DFT results

At the rVV10 level, HOF (P212121) (at 2 GPa) shows a wavenumber of the lowest-lying optical phonon at the Brillouin zone centre (negative if imaginary) of 92.36 cm⁻¹.